Computed values

At the r²SCAN+rVV10 level, the (11-20) surface of SrZnOSe (P63mc) shows a surface energy σ of 0.79 J m⁻². According to r2SCAN, the (001) surface plane of C₅Mn₁₂V₈ (No. 47) has a surface energy σ of 1.70 J m⁻². At the PBEsol level, the (10-17) surface plane of BSTi₂ (No. 166) shows a surface energy σ of 1.59 J m⁻². At the SG4 level, the (010) surface of La2PtGa (P21/m) (13.0 Å film) (remark: doubtful: it includes the strain energy of another functional's geometry) shows a surface energy σ of 1.04 J m⁻². According to r2SCAN, the (120) surface plane of FeGa₃N₃O₉Zn₈ (No. 1) has a surface energy σ of 1.11 J m⁻². At the r2SCAN level, the (110) surface plane of Cd₁₅Ge₈P₃₂Si₈Sn (No. 81) (remark: may be polar) shows a surface energy σ of 0.69 J m⁻². According to r2SCAN, the (112) surface plane of AgBiCu₂F₈ (No. 97) (F termination above F, F, F and AgBiCu₂) has a surface energy σ of 0.48 J m⁻². At the PBEsol level, the (100) surface of BaLaAlTiO6 (P4bm) shows a surface energy σ of 1.23 J m⁻². According to PBEsol, the (21-30) surface plane of CoSb₂Sc₆ (No. 189) (no spin) has a surface energy σ of 1.21 J m⁻². At the r2SCAN level, the (10-10) surface plane of Al₂CNV₄ (No. 164) shows a surface energy σ of 2.10 J m⁻². According to r²SCAN+rVV10, the (10-110) surface plane of S₂TbTl (No. 166) (S termination above TlTb) has a surface energy σ of 0.54 J m⁻². At the r2SCAN level, the (10-1) surface plane of GSO (Gd₂O₅Si) (O termination above 2 O) shows a surface energy σ of 0.88 J m⁻².